r2SCAN+SOC predicts that FeMnTiHf in F-43m, no. 216 has an orbital moments (spins along a, Hf) of -0.023 μB, an orbital moments (spins along a, Ti) of -0.035 μB, an orbital moments (spins along a, Mn) of -0.018 μB and an orbital moments (spins along a, Fe) of 0.045 μB.
r²SCAN gives Ga3ZnIr2Ca2 in Cm, no. 8 a shear modulus of 27.2 GPa, a Young's modulus of 70.7 GPa, a Poisson ratio of 0.30, a density of 7.96 g/cm³, a hydrostatic bulk modulus of 56.1 GPa and a universal anisotropy index of 2.0.
DFT-LDA predicts that Mo4Co3AlNb8 in Pm-3m, no. 221 has a density of states within about 0.4 eV of the Fermi level of 0.872 states/eV per atom, a spin polarisation near the Fermi level of 6.44 % and a largest spin moment on one atom of 0.648 μB.
r²SCAN gives Be4Ti3C5 in R-3m, no. 166 a net moment of 0.0 μB/atom.
Measurements on CuCl (F-43m) find a C44 of 14.5 GPa (sphalerite, 300 K). HSE predicts that zinc-blende copper(I) chloride in F-43m, no. 216 has an elastic constant C33 of 54.3 GPa, an elastic constant C44 of 16.9 GPa and an elastic constant C66 of 16.9 GPa.
PBE0 predicts that a complex of an aluminum-on-boron substitution and a carbon-on-boron substitution in h-boron nitride has a binding energy (positive if they attract) (Al_B(0) + C_B(+1) → Al_B–C_B(+1)) of 0.43 eV, a binding energy (positive if they attract) (Al_B(0) + C_B(0) → Al_B–C_B(0)) of 0.17 eV and a binding energy (positive if they attract) (Al_B(-1) + C_B(0) → Al_B–C_B(-1)) of 0.60 eV.
LAK predicts that Al3B3N4Sb2 in P3m1, no. 156 has a calculated band gap of 0.0 eV.
r2SCAN+SOC gives Hf3ZrCo4 in R-3m a spin magnetisation of 0.35 T.
r2SCAN+rVV10 predicts that NaPb2LaS4 in I4/mmm (at 300 K) has a cubic forces at classical thermal displacements percent of harmonic of 22, a four phonon percent of heat carrying phonons scattering of 16 and a tunnelling percent of conductivity of 11.
r²SCAN gives Ga3Co2Sc2 in C2/m, no. 12 an electrons per atom (filled shells, Ga 4p) of 2.4 and a band centre from the Fermi level (filled shells, Ga 4p) of -3.33 eV.
r2SCAN+rVV10 shifted to the HSE06 gap predicts that Ca3SbAs in Pmmn, no. 59 has a refractive index at 589 nm (along a) of 3.52, a refractive index at 589 nm (along b) of 3.67 and a refractive index at 589 nm (along c) of 4.43.
GGA-PBEsol gives ordered Ba0.25Sr0.75GaSi in P-6m2, no. 187 an energy of formation of -0.5 eV/atom.
r2SCAN+rVV10 and r2SCAN predicts that Tl2HgSiSe4 in I-42m has a largest longitudinal e of 0.54 C/m², a largest longitudinal d of 25.9 pC/N, a largest shear d of 47.2 pC/N, a size of hydrostatic d of 0.0 pC/N, a largest longitudinal g of 107 mV m/N and a largest thickness coupling k2 of 2.7 %.
r²SCAN gives Y3NiIn3Si2 in P-62m a mean Bader charge (Y) of 1.58 e, a mean Bader charge (Ni) of -0.90 e, a mean Bader charge (In) of -0.25 e and a mean Bader charge (Si) of -1.55 e.
a dielectric-dependent hybrid+SOC predicts that the junction between β-Al0.25Ga1.75O3 and β-Al0.25In0.25Ga1.5O3 on β-Ga2O3(010) has an electron barrier from the first layer into the second of -0.233 eV, a calculated first layer's gap of 5.240 eV and a calculated second layer's gap of 5.016 eV.
PBEsol+DMFT gives cesium manganese chloride in Pm-3m, no. 221 ((001) in-plane biaxial strain of -1.5%) a largest lasting moment of a d shell in the paramagnet of 4.837 μB and a largest instantaneous moment of a d shell of 4.853 μB.
r2SCAN+rVV10 predicts that K2SbCl5 in P2_1/c, no. 14 has a bulk modulus of 18 GPa.
GGA-PBEsol predicts that AlAgMgTe3 in Cm, no. 8 (remark: doubtful) has a mean electronic relative permittivity of 7.812 and a long-wavelength refractive index (mean over directions) of 2.795.
r²SCAN gives NiMoZrHf in F-43m, no. 216 a states at the Fermi level of 0.49 per eV per atom.
PET-MAD-S 1.6 (machine-learned potential) predicts that indium vanadate in I4_1/a, no. 88 (keeping the ScVO4 lattice) has a lowest optical phonon at the zone centre (negative if imaginary) of 138.7 cm⁻¹.
r²SCAN gives Cm2O2Se in P-3m1, no. 164 a sizes of spin moments (with spin-orbit coupling, Cm) of 6.19 μB.
r²SCAN gives Sn3ZnRh4La2 in P-4m2, no. 115 a states at Fermi level with spin-orbit coupling of 0.69 per eV per atom.
r²SCAN gives AlGaZnTi in Pmmm, no. 47 a mean Bader charge (Ti) of 1.08 e, a mean Bader charge (Zn) of -0.61 e, a mean Bader charge (Ga) of -0.89 e and a mean Bader charge (Al) of 0.42 e.
r²SCAN gives a complex of a nitrogen-on-oxygen substitution and an yttrium-on-lanthanum substitution in A-lanthanum oxide (remark: the host may rearrange around N_O–Y_La(+3); the host may rearrange around N_O(+3); N_O(+3) may not be converged) a binding energy (positive if they attract) (N_O(+3) + Y_La(0) → N_O–Y_La(+3)) of 0.49 eV.
rigid-ion Morse (force field) gives AlScMgO4 in Imma, no. 74 a volume of 11 Å³/atom.
HSE predicts that antisite carbon on the aluminum sublattice in aluminum tetraoxycarbide in Cmc2_1, no. 36 (crystallographic site 8b, atomic coordinates (0.23, 0.34, 0.79)) has a transition level above valence band (+1/0) of 2.93 eV, a transition level below conduction band (+1/0) of 2.25 eV, a transition level above valence band (0/-1) of 3.32 eV, a transition level below conduction band (0/-1) of 1.86 eV, a transition level above valence band (-1/-2) of 4.86 eV and a transition level below conduction band (-1/-2) of 0.32 eV.
r²SCAN predicts that Ga2ZnGeAsP3 in Cmc2_1, no. 36 has a bulk modulus of 82 GPa.
r2SCAN with HSE06 band edges gives a nitrogen-on-selenium substitution in ordered Cd0.2Zn0.8Se in R3m, no. 160 (crystallographic site 3a located at 0, 0, 0.64) (remark: further charges may be stable) a transition level above valence band (0/-1) of 0.49 eV and a transition level below conduction band (0/-1) of 1.42 eV.
r2SCAN+D4 predicts that Ir3SbTe2 in P-3m1, no. 164 has a volume of 20 Å³/atom.
r²SCAN gives Y4Ge7 in C2221 an elastic constant (C44) of 46.1 GPa, an elastic constant (C55) of 38.7 GPa and an elastic constant (C66) of 47.3 GPa.
r²SCAN gives PdSmSb2 in P4/nmm, no. 129 a states at the Fermi level per eV per atom of its element (Sm 5d) of 0.65, a states at the Fermi level per eV per atom of its element (Pd 4d) of 0.48, a states at the Fermi level per eV per atom of its element (Sb 5s) of 0.031 and a states at the Fermi level per eV per atom of its element (Sb 5p) of 0.53.
r²SCAN predicts that Heusler GaMnIr2 has a largest atomic moment of 3.78 μB, a magnetisation of 0.00 T, a size of the spin polarisation at Fermi level of 0.00 % and a lead of parallel spins over the best other order of -19 meV per magnetic atom.